Calculated properties

YBi₃Cr₄O₁₂ (yttrium bismuth chromium oxide) (No. 6) | r2SCAN+U and HSE06 (remark: signs depend on the cell's orientation) | piezoelectric modulus d11 -2.0 pC/N | piezoelectric modulus d12 -0.7 pC/N | piezoelectric modulus d13 3.4 pC/N | piezoelectric modulus d15 -3.1 pC/N | piezoelectric modulus d24 -4.7 pC/N | piezoelectric modulus d26 8.7 pC/N